{"formula": "Bi7AlTi16O44", "sg": "P1", "xc": "r2SCANh", "total spin moment [μB/formula unit]": 0.00}
{"formula": "tetragonal Cr5Rh", "sg": "P4/mmm", "xc": "DFT (r2SCAN)", "remark": "doubtful", "total spin moment [μB/formula unit]": 3.21}
{"formula": "tetragonal BaPbCl2F2", "sg": "P4/nmm", "xc": "r2SCAN+rVV10", "total spin moment [μB/formula unit]": 0.00}
{"formula": "triclinic CoZnB", "sg": "P-1", "xc": "DFT (r2SCAN)", "total spin moment [μB/formula unit]": 0.00}
{"formula": "Cs2Cr7As6", "sg": "C2/m", "xc": "DFT-PBE", "total spin moment [μB/formula unit]": 0.00}
{"formula": "rhombohedral FeBr3", "sg": "R-3", "xc": "rVV10", "total spin moment [μB/formula unit]": 0.00}
{"formula": "trigonal Mg(OH)Br", "sg": "P3m1", "xc": "HSE06+D3", "total spin moment [μB/formula unit]": 0.00}
{"formula": "orthorhombic BiI2Br", "sg": "Immm", "xc": "r2SCAN+D4", "total spin moment [μB/formula unit]": 0.00}
{"formula": "monoclinic RbPuCl5", "sg": "C2/c", "xc": "r2SCAN+U", "total spin moment [μB/formula unit]": 4.00}
{"formula": "cubic BaSi2", "xc": "DFT (r2SCAN)", "total spin moment [μB/formula unit]": 0.00}
{"formula": "tetragonal Sc3Ru2ZnC", "sg": "P4/mmm", "xc": "DFT (r2SCAN)", "total spin moment [μB/formula unit]": 0.00}
{"formula": "hexagonal Zr4AlN2", "sg": "P63/mmc", "xc": "revTPSS", "remark": "the magnetic order is undecided", "total spin moment [μB/formula unit]": 0.47}